Simulation summary

[r2SCAN meta-GGA] CaScAgIn intermetallic (space group F-43m): energy above the hull (EAH) = 61 meV per atom, atomisation energy per atom = 3.22 eV atom⁻¹, DOS(E_F) = 0.58 per eV per atom, bare linear specific-heat coefficient γ_b = 5.44 mJ/(mol K²), density = 5.40 g/cm3
[r2SCAN+rVV10] manganese iron telluride MnFeTe4 (space group P2/m): energy above the hull (EAH) = 48 meV per atom, atomisation energy per atom = 3.28 eV atom⁻¹, DOS(E_F) = 0.47 per eV per atom, bare linear specific-heat coefficient γ_b = 6.60 mJ/(mol K²), density = 6.76 g/cm3, spin-orbit-corrected formation energy per atom = -0.204 eV atom⁻¹
[r2SCAN meta-GGA] Ag2 Mo3 O1 Se6 (space group P-62m): energy above the hull (EAH) = 470 meV per atom, atomisation energy per atom = 3.68 eV atom⁻¹, DOS(E_F) = 0.09 per eV per atom, bare linear specific-heat coefficient γ_b = 2.5 mJ/(mol K²), density = 7.03 g/cm3
[r2SCAN+rVV10] Sr4ZnGa (space group P4/mmm): energy above the hull (EAH) = 18 meV per atom, atomisation energy per atom = 2.30 eV atom⁻¹, DOS(E_F) = 0.61 per eV per atom, bare linear specific-heat coefficient γ_b = 8.58 mJ/(mol K²), density = 3.66 g/cm3
[r2SCAN meta-GGA] BaCrN3 (space group Cmcm): energy above the hull (EAH) = 61 meV per atom, atomisation energy per atom = 4.73 eV atom⁻¹, DOS(E_F) = 0.10 per eV per atom, bare linear specific-heat coefficient γ_b = 1.15 mJ/(mol K²), density = 5.05 g/cm3
[r2SCAN meta-GGA] TiCrRhAl intermetallic (space group F-43m): energy above the hull (EAH) = 80 meV per atom, atomisation energy per atom = 4.89 eV atom⁻¹, DOS(E_F) = 0.79 per eV per atom, bare linear specific-heat coefficient γ_b = 7.48 mJ/(mol K²), density = 6.79 g/cm3
[r2SCAN meta-GGA] ordered YAlSn0.5Si0.5 (space group Amm2): energy above the hull (EAH) = 49 meV per atom, atomisation energy per atom = 4.48 eV atom⁻¹, DOS(E_F) = 0.28 per eV per atom, bare linear specific-heat coefficient γ_b = 1.95 mJ/(mol K²), density = 4.85 g/cm3, spin-orbit-corrected formation energy per atom = -0.591 eV atom⁻¹
[r2SCAN meta-GGA] Zn2Ga8Al3 intermetallic (space group Cmmm): energy above the hull (EAH) = 86 meV per atom, atomisation energy per atom = 2.72 eV atom⁻¹, DOS(E_F) = 0.30 per eV per atom, bare linear specific-heat coefficient γ_b = 9.4 mJ/(mol K²), density = 5.45 g/cm3
[r2SCAN meta-GGA] La3IrC4 (space group C2/m): energy above the hull (EAH) = 4 meV per atom, atomisation energy per atom = 6.61 eV atom⁻¹, DOS(E_F) = 0.20 per eV per atom, bare linear specific-heat coefficient γ_b = 3.76 mJ/(mol K²), density = 7.56 g/cm3, spin-orbit-corrected formation energy per atom = -0.434 eV atom⁻¹
[r2SCAN meta-GGA] V6IrPd intermetallic (space group Pm-3): energy above the hull (EAH) = 14 meV per atom, atomisation energy per atom = 5.26 eV atom⁻¹, DOS(E_F) = 1.06 per eV per atom, bare linear specific-heat coefficient γ_b = 19.92 mJ/(mol K²), density = 9.27 g/cm3, spin-orbit-corrected formation energy per atom = -0.355 eV atom⁻¹
[r2SCAN meta-GGA] scandium zirconium nickel silicide ScZrNiSi2 (space group C2/m): energy above the hull (EAH) = 0.0 meV per atom, atomisation energy per atom = 5.68 eV atom⁻¹, DOS(E_F) = 0.43 per eV per atom, bare linear specific-heat coefficient γ_b = 5.10 mJ/(mol K²), density = 5.22 g/cm3
[r2SCAN meta-GGA] Ba2Pt3In5 (space group Ibam): energy above the hull (EAH) = 44 meV per atom, atomisation energy per atom = 4.04 eV atom⁻¹, DOS(E_F) = 0.52 per eV per atom, bare linear specific-heat coefficient γ_b = 12.2 mJ/(mol K²), density = 9.19 g/cm3, spin-orbit-corrected formation energy per atom = -0.704 eV atom⁻¹